crystal & symmetry & experimental value & theory & result \\
\hline
La2Rh5Si2 & P4/mmm & - & r2SCAN & shear modulus μ 63.6 GPa; elastic modulus (E) 164 GPa; ν 0.29; calculated density 8.88 g/cm3; bulk modulus 130 GPa; universal anisotropy factor AU 0.16 \\
quadruple perovskite YCu3Fe4O12 & Im-3 & - & r²SCAN+U & shear modulus μ 102 GPa; elastic modulus (E) 264 GPa; ν 0.29; calculated density 5.78 g/cm3; bulk modulus 211 GPa; universal anisotropy factor AU 0.00 \\
monoclinic Sr₂Fe₂Si₂C & No. 12 & - & r2SCAN & shear modulus μ 42.9 GPa; elastic modulus (E) 101 GPa; ν 0.18; calculated density 4.48 g/cm3; bulk modulus 51.5 GPa; universal anisotropy factor AU 0.77 \\
rhombohedral NiCr₃O₆ & No. 146 & - & r²SCAN+U & shear modulus μ 97.9 GPa; elastic modulus (E) 257 GPa; ν 0.31; calculated density 5.36 g/cm3; bulk modulus 227 GPa; universal anisotropy factor AU 0.28 \\
orthorhombic P₃N₃Cl₃F₃ & No. 36 & - & r²SCAN+rVV10 & shear modulus μ 7.2 GPa; elastic modulus (E) 17.8 GPa; ν 0.24; calculated density 2.31 g/cm3; bulk modulus 11.3 GPa; universal anisotropy factor AU 0.79 \\
Ta3Ru4Cu & Pmmm & - & r2SCAN & shear modulus μ 98 GPa; elastic modulus (E) 260 GPa \\
rhombohedral Ba₇Mn(BO₃)₆ & No. 148 & - & r²SCAN+U & shear modulus μ 30.4 GPa; elastic modulus (E) 80.0 GPa; ν 0.31; calculated density 4.88 g/cm3; bulk modulus 69.7 GPa; universal anisotropy factor AU 0.12 \\
BaCaLa2Ru & P4/mmm & - & r2SCAN & shear modulus μ 17.1 GPa; elastic modulus (E) 43.8 GPa; ν 0.28; calculated density 4.95 g/cm3; bulk modulus 32.3 GPa; universal anisotropy factor AU 0.36 \\
Ti2VGa2 & P4/mbm & - & r2SCAN & shear modulus μ 92.0 GPa; elastic modulus (E) 222 GPa; ν 0.21; calculated density 5.98 g/cm3; bulk modulus 126 GPa; universal anisotropy factor AU 0.52 \\
rhombohedral YZr₃Al₈ & No. 160 & - & r2SCAN & shear modulus μ 93.4 GPa; elastic modulus (E) 219 GPa; ν 0.17; calculated density 4.40 g/cm3; bulk modulus 110 GPa; universal anisotropy factor AU 0.02 \\
cubic Ta₆RhPt & No. 200 & - & r2SCAN & shear modulus μ 114 GPa; elastic modulus (E) 296 GPa; ν 0.29; calculated density 16.8 g/cm3; bulk modulus 240 GPa; universal anisotropy factor AU 0.54 \\
tetragonal Ba₂Zn₄Al₃Sn & No. 115 & - & r2SCAN & shear modulus μ 30.9 GPa; elastic modulus (E) 77.3 GPa; ν 0.25; calculated density 5.26 g/cm3; bulk modulus 51.4 GPa; universal anisotropy factor AU 0.19 \\
Y3NbO7 & P-1 & Y3NbO7 (Fm-3m): Young's modulus 236 GPa & r2SCAN & shear modulus μ 85.3 GPa; elastic modulus (E) 218 GPa; ν 0.28; calculated density 5.37 g/cm3; bulk modulus 160 GPa; universal anisotropy factor AU 0.22 \\
triclinic Lu₂Co(SO₄)₂(TeO₃)₂ & No. 2 & - & r²SCAN+U & shear modulus μ 28.3 GPa; elastic modulus (E) 70.1 GPa; ν 0.24; calculated density 5.31 g/cm3; bulk modulus 38.4 GPa; universal anisotropy factor AU 1.6 \\
La11Y5O24 & C2 & - & r2SCAN & shear modulus μ 46.9 GPa; elastic modulus (E) 125 GPa; ν 0.33; calculated density 5.66 g/cm3; bulk modulus 124 GPa; universal anisotropy factor AU 0.10 \\
orthorhombic OsGaP & No. 41 & - & r2SCAN & shear modulus μ 77 GPa; elastic modulus (E) 203 GPa \\